Simulation summary

r2SCAN predicts that Cu8Ge2As [Immm] has a wavelength of the dip in reflectivity of 590 nm and a R at the reflectance dip of 39 %.

r2SCAN gives the (10-12) surface of YAuSn [P63mc] (ending in half a plane of Au over Sn) a surface energy averaged over both terminations of 1.11 J m⁻² and an average isotropic surface stress (positive = tensile) of 0.9 N/m.

r2SCAN+rVV10 gives monolayer PtSTe stacked on monolayer BiBrTe a binding energy between the layers of 13.0 meV Å⁻², a vdW gap width of 3.81 Å and an interface dipole of -0.0427 eV.

r2SCAN predicts that cubic Laves phase HfW2 (remark: metallic, and in good metals electrons carry most of the heat) has an electronic heat conductivity λe at 300 K by the Wiedemann–Franz–Lorenz law of 69 W/mK, a K/μ of 2.26, a speed of longitudinal sound waves of 4.71 km/s, a sound velocity vT (shear mode) of 2.49 km/s, an average sound velocity of 2.78 km/s, a ΘD of 315 K and a minimum phonon thermal conductivity of 0.78 W/mK.

r2SCAN gives Mg4ZrNb3N8 [R-3m] a principal EFG component Vzz at the Zr site of -1.07 ×10²¹ V/m², a (Vxx − Vyy)/Vzz at the Zr site of 0.00, a Zr quadrupolar coupling constant CQ (absolute value) of 4.55 MHz, a highest nuclear quadrupole resonance frequency of zirconium of 1.37 MHz, a principal EFG component Vzz at the Nb site of -2.94 ×10²¹ V/m² and a (Vxx − Vyy)/Vzz at the Nb site of 0.59.

r2SCAN gives VW11Pb [I4/mmm] a ρ of 17.41 g/cm^3, a ΔE vs. competing phases of 105 meV/atom, a cohesive energy Ec of 7.25 eV atom⁻¹ and a DOS at EF of 0.41 per eV per atom.

r2SCAN gives Bi2GaO5 [C2/c, #15] an average Bader volume per Bi atom of 18.1 Å3, an average Bader volume per Ga atom of 9.2 Å3 and an average Bader volume per O atom of 15.7 Å3.

PET-OMat-S (machine-learned potential) predicts that CrPt5 [Pm] (-1.2% uniaxial strain along [010]) has a V/N of 15.2 A^3/atom.

HISS gives MoPt [Pmma, #51] (+1.2% shear strain between [010] and [001]) a lowest optical phonon frequency at Γ (imaginary shown as negative) of 104.5 cm^-1.

r2SCAN with HSE06 band edges predicts that C on N's site in cubic Hf3N4 [I-43d] has a (+1/-1) transition level above the valence band of 0.57 eV and a (+1/-1) transition level below the conduction band of 1.38 eV.

r2SCAN+U predicts that CrSbO5 [C2/c] (at 600 K) has a median mean free path Λ of thermal energy carriers of 18 nm, a median vg (heat carriers) of 2.9 km/s and a median lifetime of heat-carrying phonons of 5.4 ps.

PET-MAD-S 1.6 (machine-learned potential) gives TaW2N3 [R32, #155] a Voigt–Reuss–Hill shear modulus of 148.1 GPa, a VRH-averaged elastic modulus E of 383.6 GPa, an elastic tensor component C11 of 509.5 GPa, an elastic tensor component C12 of 194.6 GPa, an elastic tensor component C13 of 203.3 GPa and an elastic tensor component C33 of 589.7 GPa.

r2SCAN gives ordered SrAs0.25P2.75 [P1, #1] (on the lattice of Ba4AsP11) (remark: without LO-TO splitting) a highest optical phonon frequency at Γ of 453 cm^-1.

r2SCAN+D3(BJ) gives CsKTiF6 [P312, #149] (on the lattice of CsKZrF6) a lowest optical phonon frequency at Γ (imaginary shown as negative) of 22.49 cm^-1, an average electronic part of the relative permittivity of 1.919, a long-wavelength refractive index n∞ averaged over polarisation directions of 1.385 and an optical anisotropy Δn (ne − no) of -0.022.

r2SCAN predicts that MgRh2Si2 [I4/mmm, #139] has a density of states at the Fermi energy of 0.35 per eV per atom.

r2SCAN gives SrMg2InSi [I4mm, #107] an intraband plasma frequency of 4.14 eV, a √⟨v_F²⟩ of 8.44 ×10⁵ m/s, a ρ·λ of 24.8 ×10⁻¹⁶ Ω m², a plasma frequency along the direction where it is lowest of 2.54 eV, a Drude plasma energy (maximum over directions) of 4.74 eV and an electrical resistivity times electron mean free path (ρ·λ) for transport along the best axis of 19.2 ×10⁻¹⁶ Ω m².

r2SCAN+rVV10 predicts that orthorhombic SiP [Cmc21, #36] has a rigidity modulus of 25.1 GPa, an E-modulus of 61.0 GPa, a Poisson's coefficient ν of 0.22, a ρ of 2.36 g/cm^3, a bulk modulus (K) of 24.0 GPa and a universal anisotropic index of 5.0. When it is measured, the density is 2.4 g/cm³ (powder).

BEEF-vdW gives a (10-10) slab of SrSiV2O8 [P-3, #147] (4.6 Å film) a VBM depth below vacuum of 7.58 eV.

r2SCAN gives CaHfO3 [P4mm, #99] an αe of 2.89, an electron-polaron binding energy Eb of 180 meV, an effective mass of the electron polaron of 1.2 m_e, a Fröhlich electron-phonon coupling parameter for holes of 5.35, a h⁺ polaron binding energy of 344 meV and a mean LO phonon frequency ωLO of 59 meV.

r2SCAN+rVV10 gives amorphous Zr57Mg43 oxide (remark: a learned potential made the glass) a specific heat capacity in the harmonic approximation at 500 K of 0.654 J/g·K and a specific heat capacity in the harmonic approximation at 600 K of 0.676 J/g·K.

r2SCAN gives MnNi2CuN [P4/mmm] a closest Ni–N contact distance of 1.87 Å, a closest Mn–N contact distance of 1.91 Å and a closest Mn–Cu contact distance of 2.65 Å.

r2SCAN+U gives EuIr4In2Ge4 [I-42m] an avg. spin mag. moment per Eu (own + induced) of 6.99 Bohr magnetons.

r2SCAN+rVV10 gives Ni5In2 [Cccm, #66] (-3% biaxial strain in the (001) plane) a V/N of 12.8 A^3/atom.

HSE06 predicts that a complex of Li incorporated on the Al sublattice and B incorporated on the Al sublattice (Li_Al–B_Al) in AlN (remark: the host may rearrange around B_Al–Li_Al(+1); another spin is within 0.1 eV) has a net magnetic moment of the defect with charge +1 of 1 Bohr magnetons.